Calculated properties

Compound & Space group & System & Method & Remark & Result \\
\hline
Co3Rh2Pd & R32 & - & r²SCAN & - & magnetic moment per atom 1.3 μB per atom \\
Y₄GeTe₂Se & P2/m & - & r²SCAN+rVV10 & - & unscreened plasma energy of the conduction electrons 3.57 eV; lowest bare plasma energy over all polarisations 2.89 eV; ħω of the lowest plasmon 16.16 eV; solar absorptance of an opaque sample 60 %; visible light transmission (VLT) through a 10 nm film 49 %; hyperbolic window width 0.19 eV \\
strontium nickel phosphide Sr₂NiP & R3m & - & r²SCAN+rVV10 & - & wavelength at the reflectance minimum 530 nm; reflectance at the dip 35 % \\
PbZr0.75Ti0.25O3/KTaO3 on Sr0.5Pb0.5HfO3(001) & - & - & a dielectric-dependent hybrid + SOC & - & VBO (PbZr₀.₇₅Ti₀.₂₅O₃ relative to KTaO₃) 0.819 eV; theoretical bandgap of PbZr₀.₇₅Ti₀.₂₅O₃ 3.223 eV; theoretical bandgap of KTaO₃ 3.545 eV \\
amorphous Ge44S23Te22Se11 & - & - & r²SCAN+rVV10 & a learned potential made the glass & harmonic lattice specific heat C_V at 500 K 0.320 J g⁻¹ K⁻¹; harmonic lattice specific heat C_V at 600 K 0.323 J g⁻¹ K⁻¹ \\
TaI₂Cl₂ & Immm & - & r²SCAN+rVV10 & - & m_h* (∥ a) 1.7 m₀; effective hole mass along the crystallographic c axis 33 m₀ \\
neptunium telluride NpTe₃ & Cmcm & - & r²SCAN+rVV10 & - & mean atomic volume 31 Å3/atom \\
LiB6C & Amm2 & (011) surface, ending in 2 C over Li, from the bulk band edges & r²SCAN & - & CBM depth below vacuum 3.9 eV \\